Calculated properties

triclinic N2 O1 Zr2 [P1], Tb_Zr, crystallographic site 1a located at 0.79, 0.32, 0.04; r2SCAN with HSE06 band edges (remark: further charges may be stable; 4f levels left out); (0/-) charge transition level above the VBM: 0.14 eV; (0/-) charge transition level below the CBM: 2.51 eV
alpha-LiAlSi2O6, V_O, 8f site at (0.13, 0.27, 0.7); r2SCAN with HSE06 band edges (remark: further charges may be stable); (2+/0) charge transition level above the VBM: 3.81 eV; (2+/0) charge transition level below the CBM: 3.73 eV
3C-SiC [F-43m], Ni_Si; HSE06; (2+/+) charge transition level above the VBM: 0.15 eV; (2+/+) charge transition level below the CBM: 2.08 eV; (+/0) charge transition level above the VBM: 0.54 eV; (+/0) charge transition level below the CBM: 1.69 eV; (0/-) charge transition level above the VBM: 0.99 eV; (0/-) charge transition level below the CBM: 1.24 eV
hexagonal Ca1 Cu1 Sb1 [P63/mmc], H_i; HSE06; (0/-) charge transition level above the VBM: 0.00 eV; (0/-) charge transition level below the CBM: 0.29 eV
delta-GaSe [P63mc], Cl on Se's site, site 2a at 0 0 0.36; r2SCAN+rVV10 with HSE06 band edges; (+/0) charge transition level above the VBM: 1.14 eV; (+/0) charge transition level below the CBM: 0.73 eV; (0/-) charge transition level above the VBM: 1.24 eV; (0/-) charge transition level below the CBM: 0.63 eV
tetragonal Ag4 O4 Si1 [P42/n], Al_Si; r2SCAN with HSE06 band edges; (0/-) charge transition level above the VBM: 0.22 eV; (0/-) charge transition level below the CBM: 1.63 eV
monoclinic Cu2 Hg1 Se2 Si1 Te2 [C2], H_i; r2SCAN+rVV10 with HSE06 band edges; (+/-) charge transition level above the VBM: 0.40 eV; (+/-) charge transition level below the CBM: 0.43 eV
monoclinic Ga1 In1 O4 Zn1 [P2/m], N_O-Al_Ga associate, modeled as an ordered alloy; HSE06 (remark: Al_Ga–N_O(+5) may not be converged; Al_Ga–N_O(+4) has rearranged away from the named sites; Al_Ga–N_O(+4) may not be converged); (5+/4+) charge transition level above the VBM: 0.12 eV; (5+/4+) charge transition level below the CBM: 2.86 eV